* delta-AuSn [P63/mmc], -1.2% biaxial strain in the (0001) plane: PET-OMat-S (machine-learned potential) (remark: without LO-TO splitting) maximum zone-center phonon frequency (no LO-TO splitting) 146 cm⁻¹
* GdCu4Ag [F-43m]: r2SCAN (remark: without LO-TO splitting) maximum zone-center phonon frequency (no LO-TO splitting) 268 cm⁻¹
* Rh₃Ir [Pm3̄m]: r2SCAN (remark: without LO-TO splitting) maximum zone-center phonon frequency (no LO-TO splitting) 227 cm⁻¹
* Ga₂BiSbO₈ [Cmmm]: SevenNet-0 (machine-learned potential) (remark: without LO-TO splitting) maximum zone-center phonon frequency (no LO-TO splitting) 682 cm⁻¹
* Hf₂GaC [R3̄m], -0.75% [112̄0] uniaxial strain: PBEsol (remark: without LO-TO splitting) maximum zone-center phonon frequency (no LO-TO splitting) 615 cm⁻¹
* ordered Ti₂Mo₀.₅W₀.₅Al₃ [C2/m], +1.6% [010] uniaxial strain, lateral dimensions fixed: EAM (force field) (remark: without LO-TO splitting) maximum zone-center phonon frequency (no LO-TO splitting) 285 cm⁻¹
* Li₂Nb₄O₁₁ [C2/m]: r2SCAN+rVV10 (remark: has imaginary modes; without LO-TO splitting) maximum zone-center phonon frequency (no LO-TO splitting) 990 cm⁻¹
* ZrInZn₂ [P4/mmm]: PET-OMAD-S (machine-learned potential) (remark: without LO-TO splitting) maximum zone-center phonon frequency (no LO-TO splitting) 219 cm⁻¹
* MgLu₂SnO₆ [R3̄]: r2SCAN (remark: without LO-TO splitting) maximum zone-center phonon frequency (no LO-TO splitting) 668 cm⁻¹
* YNi₂SiP [I4mm]: MACE-MPA-0 (machine-learned potential) (remark: without LO-TO splitting) maximum zone-center phonon frequency (no LO-TO splitting) 372 cm⁻¹
* C₂H₂N₂S [Pnma], pressure: 2 GPa: HSE06+D3(BJ) (remark: without LO-TO splitting) maximum zone-center phonon frequency (no LO-TO splitting) 3508 cm⁻¹
* BeO [P42/mnm], +4.5% uniaxial strain along [100], other dimensions held: PBEsol (remark: without LO-TO splitting) maximum zone-center phonon frequency (no LO-TO splitting) 941 cm⁻¹; vs expt.: unstrained BeO (bromellite, P63mc): highest zone-centre phonon = 1097 cm⁻¹ (Raman)
* NaLiZnTe₂ [P3m1]: PBEsol (remark: without LO-TO splitting) maximum zone-center phonon frequency (no LO-TO splitting) 346 cm⁻¹
* LaAl(PO4)2 [P-3]: r2SCAN (remark: without LO-TO splitting) maximum zone-center phonon frequency (no LO-TO splitting) 1130 cm⁻¹
* ordered In₀.₅Ga₁.₅Sb₁.₅As₃.₅ [R3m]: PET-MAD-S 1.6 (machine-learned potential) (remark: without LO-TO splitting) maximum zone-center phonon frequency (no LO-TO splitting) 274 cm⁻¹
* K₂HgSe₂ [I4/mmm]: PBEsol (remark: without LO-TO splitting) maximum zone-center phonon frequency (no LO-TO splitting) 259 cm⁻¹
* SrMn₂As₂ [I4/mmm]: r2SCAN (remark: without LO-TO splitting) maximum zone-center phonon frequency (no LO-TO splitting) 244 cm⁻¹
* CaB₂S₄ [Cccm]: PBEsol (remark: without LO-TO splitting) maximum zone-center phonon frequency (no LO-TO splitting) 801 cm⁻¹
* Al₂B₃N₅ [R3m], pressure: 10 GPa: r2SCAN (remark: without LO-TO splitting) maximum zone-center phonon frequency (no LO-TO splitting) 1258 cm⁻¹
* TaRuPt4 [F-43m]: HISS (remark: without LO-TO splitting) maximum zone-center phonon frequency (no LO-TO splitting) 315 cm⁻¹
* germanium diselenide [P6₃mc], -3% biaxial strain parallel to (0001): r2SCAN+rVV10 (remark: without LO-TO splitting) maximum zone-center phonon frequency (no LO-TO splitting) 310 cm⁻¹
* IrRh₂Zn [I4/mmm]: SevenNet-0 (machine-learned potential) (remark: doubtful: it relaxed to a cell whose proportions differ from the given one's by over 8%; without LO-TO splitting) maximum zone-center phonon frequency (no LO-TO splitting) 198 cm⁻¹
* yttrium(III) selenide [C2/m], +1.5% biaxial strain parallel to (001): PBEsol (remark: without LO-TO splitting) maximum zone-center phonon frequency (no LO-TO splitting) 217 cm⁻¹
* AgCuHgGeSe₄ [I4̄], +1% biaxial strain parallel to (100): PBEsol (remark: without LO-TO splitting) maximum zone-center phonon frequency (no LO-TO splitting) 254 cm⁻¹